{"formula": "Bi8S3", "sg": "R-3m", "xc": "r2SCAN+rVV10", "volume of the conventional unit cell (hexagonal axes, 33 atoms) [Å³]": 1016}
{"formula": "CaPb2Te3", "sg": "Immm", "xc": "DFT (LDA)", "conventional cell volume (12 atoms) [Å³]": 380.7}
{"formula": "Cu2TaN2Br", "sg": "P-6m2", "xc": "DFT (LDA)", "cell volume V (6 atoms) [Å³]": 75.21, "volume per atom [Å³]": 12.54}
{"formula": "D022 TiAl3", "sg": "I4/mmm", "xc": "SevenNet-l3i5 (machine-learned potential)", "volume of the conventional unit cell [Å³]": 127.2, "number of formula units Z": 2, "volume per atom [Å³]": 15.90}